Crystal	Space group	Case	Functional	Remark	Equilibrium charge state over the whole gap [e]
β-Ga2O3	C2/m	Ge on Ga's site next to Sn on Ga's site	HSE06	shallow levels aren't counted	2
zinc-blende Si0.5Ge0.5	-	antimony–carbon complex (Sb_Si–C_Si), alloy in an ordered configuration	HSE06	C_Si–Sb_Si(+1) can rearrange into a lower defect; shallow levels aren't counted	1
rutile tin(IV) oxide	-	hydrogen–antimony complex (H_i–Sb_Sn)	HSE06	shallow levels aren't counted	2
bixbyite In2O3	Ia-3	interstitial H	HSE06	shallow levels aren't counted	1